r2SCAN+rVV10 predicts that GaCr2Te4 [Fd-3m] has an electronic density of states N(E_F) with SO coupling of 0.30 per eV per atom.
r2SCAN meta-GGA predicts that Hf6Ru5Rh [Immm] has an electronic density of states N(E_F) with SO coupling of 0.37 per eV per atom and a cohesive energy including spin-orbit coupling of 6.86 eV/atom.
r2SCAN meta-GGA predicts that Ti6IrC4 [Cmcm] has an electronic density of states N(E_F) with SO coupling of 0.28 per eV per atom and a cohesive energy including spin-orbit coupling of 6.82 eV/atom.
r2SCAN meta-GGA gives Y3MgAgAu2Cd2 [Amm2] an electronic density of states N(E_F) with SO coupling of 0.63 per eV per atom.
r2SCAN meta-GGA gives Sr3In2Sn4 [C2/m] an electronic density of states N(E_F) with SO coupling of 0.15 per eV per atom.
r2SCAN+rVV10 predicts that TlPbGeTe3 [P21/m] has an electronic density of states N(E_F) with SO coupling of 0.16 per eV per atom.
r2SCAN meta-GGA gives BaAu3In [Cmcm] an electronic density of states N(E_F) with SO coupling of 0.36 per eV per atom.
r2SCAN meta-GGA predicts that Pd5BiSe [P4/mmm] has an electronic density of states N(E_F) with SO coupling of 0.62 per eV per atom.
r2SCAN meta-GGA predicts that Ca2Pt4Zn3In [P-4m2] has an electronic density of states N(E_F) with SO coupling of 0.34 per eV per atom.
r2SCAN+rVV10 gives Pb2AsAt [R-3m] an electronic density of states N(E_F) with SO coupling of 0.07 per eV per atom.
r2SCAN meta-GGA gives La2Rh3IrSi4 [P-4m2] an electronic density of states N(E_F) with SO coupling of 0.61 per eV per atom and a cohesive energy including spin-orbit coupling of 5.93 eV/atom.
r2SCAN meta-GGA gives CeIr2Zn20 [Fd-3m] an electronic density of states N(E_F) with SO coupling of 0.41 per eV per atom.